Computed values

Cd2ZnTeO6 (R3); HSE06 hybrid DFT; theoretical smallest direct band-gap energy Eg,dir: 2.67 eV; theoretical SOC-corrected band gap: 2.65 eV; theoretical smallest same-k valence-to-conduction gap with SOC: 2.66 eV
ErAG (Er3Al5O12) (#230); GGA-PBEsol (remark: 4f levels left out); theoretical smallest direct band-gap energy Eg,dir: 4.71 eV